Computed values

At the r²SCAN level, Tb4IrIn [F-43m, cubic] shows a reflectance (450 nm) of 54 %, a reflectance (550 nm) of 49 %, a reflectance (633 nm) of 45 % and a reflectance (650 nm) of 45 %.